{"compound": "NdNiAl₂", "space_group": "Cmcm", "method": "mBEEF", "remark": "other calculations of this phase find no net moment", "net magnetic moment [μB/formula unit]": 3.70}
{"compound": "Nb₂WMoO₈", "space_group": "C2/m", "method": "GGA-PBEsol", "magnetic moment per formula unit [μB]": 0.47}
{"compound": "InNiGaF₆", "space_group": "P312", "method": "r2SCAN meta-GGA", "total spin moment per formula unit [μB]": 2.00}
{"compound": "AlCrO₃", "space_group": "R3c", "method": "r2SCAN+rVV10", "net magnetic moment [μB per formula unit]": 3.0}